## ordered HfSe1.5S0.5 in P-3m1, #164
r2SCAN+rVV10 results
specific heat at constant volume at 298 K: 0.226 J/g·K

## InCrF6 in R-3, #148
r2SCAN+U results
specific heat at constant volume at 298 K: 0.582 J/g·K